First-principles data

According to PBE, VZr2N3 in P-3m1, no. 164 (remark: doubtful) has a unit cell volume of 65.94 Å³ and a number of formula units Z of 1.
According to r2SCAN+rVV10, Ra4CrSe5 in P4/nmm, no. 129 has a unit-cell volume (Z = 2) of 701.8 Å³ and a volume per atom of 35.09 Å³.
At the r2SCAN level, GdCoIr2B2 in P6/mmm, no. 191 shows a volume of the unit cell (Z = 3) of 225.5 Å³.
According to PBEsol, Mn3B in Pnma, no. 62 has a cell volume V of 147.7 Å³ and a number of formula units Z of 4.
At the PBEsol level, Y2GaAl5 in P4/mmm, no. 123 shows a cell volume of 149.6 Å³, a number of formula units Z of 1 and a volume per atom of 18.70 Å³.
According to PBEsol, KBiHf2O6 in P4/mmm has a unit cell volume (10 atoms) of 135.5 Å³ and a volume per atom of 13.55 Å³.
According to r2SCAN+rVV10, CaPr3Te4 in Pm-3m, no. 221 has a conventional cell volume of 258.8 Å³, a number of atoms in the cell of 8 and a volume per atom of 32.35 Å³.
At the r2SCAN level, GeAs in C2/m, no. 12 shows a unit cell volume of 1943 Å³ and a number of formula units Z of 36.
At the r2SCAN level, Ag2CdGeSSe3 in Aem2 shows a unit-cell volume (32 atoms) of 817.1 Å³.
According to r2SCAN, BaCuTiSe3 in Cmcm, no. 63 has a unit-cell volume of 558.7 Å³ and a number of atoms in the cell of 24.
According to PET-OMAD-S (machine-learned potential), Y2SbTe in C2/m has a unit-cell volume of 225.4 Å³ and a number of atoms in the cell of 8.
According to SCAN, Hf2Zr2O in P4/mmm, no. 123 has a volume of the conventional unit cell (Z = 1) of 90.72 Å³ and a volume per atom of 18.14 Å³.